First-principles data

When LuOBr [Pmmn] is calculated with r2SCAN, the volume of the conventional unit cell is 140.4 Å³ and the number of atoms in the cell is 6.
When Fe2VGe [Fm-3m] is calculated with r2SCAN, the unit cell volume (16 atoms) is 190.1 Å³.